Calculated properties

compound & space group & functional & remark & result \\
\hline
TaNbMo$_8$ & #65 & GGA-PBEsol & - & cell volume V 314.7 Å³; number of formula units Z 2; volume per atom 15.74 Å³ \\
NbCO4 & R-3 & r2SCAN+rVV10 & - & unit cell volume (hexagonal axes) 1607 Å³; number of formula units Z 18; volume per atom 14.88 Å³ \\
AlCu & #59 & EAM (force field) & doubtful: it relaxed to a cell whose proportions differ from the given one's by over 8% & volume of the conventional unit cell (Z = 2) 58.09 Å³ \\
Co$_4$STe$_3$ & #99 & r2SCAN+rVV10 & - & volume of the unit cell (8 atoms) 154.6 Å³ \\
In$_3$BAs$_4$ & #25 & PBEsol+D3(BJ) & - & unit cell volume (Z = 1) 185.0 Å³ \\
zinc metastannate & #155 & rMS-RPBEl & - & unit cell volume (hexagonal axes) 353.9 Å³; number of atoms in the cell 30 \\
CdGaAsTe & R3m & GGA-PBEsol & - & volume of the conventional unit cell (hexagonal axes, 12 atoms) 335.2 Å³ \\
BeZnSe$_2$ & #31 & r2SCAN+D3(BJ)-ATM & - & volume of the conventional unit cell (8 atoms) 156.6 Å³ \\
In$_4$N$_2$PAs & #160 & GGA-PBEsol & - & unit cell volume (hexagonal axes) 496.4 Å³; number of atoms in the cell 24 \\
Tl2CrFI3 & Immm & r²SCAN & - & cell volume V 444.5 Å³; number of formula units Z 2; volume per atom 31.75 Å³ \\
GaTaC$_2$ & #186 & PET-OMAD-S (machine-learned potential) & - & unit cell volume (8 atoms) 107.0 Å³; volume per atom 13.37 Å³ \\
NbV$_2$Mo & #5 & GGA-PBEsol & - & volume of the conventional unit cell (Z = 2) 117.4 Å³ \\